Simulation summary

According to DFT-r2SCAN, AgCrF7 (space group Pnma, No. 62) has a mean net atomic charge of Ag from Bader analysis of 1.35 e, a mean net atomic charge of Cr from Bader analysis of 2.48 e and a mean net atomic charge of F from Bader analysis of -0.55 e.
According to DFT-r2SCAN, Sc5Pd4Si6 (space group Immm) has a mean net atomic charge of Sc from Bader analysis of 1.58 e, a mean net atomic charge of Pd from Bader analysis of -1.04 e and a mean net atomic charge of Si from Bader analysis of -0.62 e.
According to DFT-r2SCAN, Y5Co19 (space group R-3m, No. 166) has a mean net atomic charge of Y from Bader analysis of 1.60 e and a mean net atomic charge of Co from Bader analysis of -0.42 e.
At the DFT-r2SCAN level, Mg4ScS5 (space group I4/mmm, No. 139) shows a mean net atomic charge of Mg from Bader analysis of 1.71 e, a mean net atomic charge of Sc from Bader analysis of 1.64 e and a mean net atomic charge of S from Bader analysis of -1.70 e.
According to DFT-r2SCAN, Cs2EuV4O12 (space group P4/mmm, No. 123) has a mean net atomic charge of Cs from Bader analysis of 0.89 e, a mean net atomic charge of Eu from Bader analysis of 1.94 e, a mean net atomic charge of V from Bader analysis of 2.24 e and a mean net atomic charge of O from Bader analysis of -1.06 e.
According to DFT-r2SCAN, VFe14Ge (space group Cmmm, No. 65) has a mean net atomic charge of V from Bader analysis of 0.87 e, a mean net atomic charge of Fe from Bader analysis of -0.02 e and a mean net atomic charge of Ge from Bader analysis of -0.54 e.
According to DFT-r2SCAN, dihydroxyaluminum sodium carbonate (NaAl(CO3)(OH)2) (space group Imma, No. 74) has a mean net atomic charge of Na from Bader analysis of 0.90 e, a mean net atomic charge of Al from Bader analysis of 2.60 e, a mean net atomic charge of H from Bader analysis of 0.65 e, a mean net atomic charge of C from Bader analysis of 2.36 e and a mean net atomic charge of O from Bader analysis of -1.43 e.
According to DFT-r2SCAN, LaY2S4 (space group Cmcm) has a mean net atomic charge of La from Bader analysis of 1.84 e, a mean net atomic charge of Y from Bader analysis of 1.93 e and a mean net atomic charge of S from Bader analysis of -1.43 e.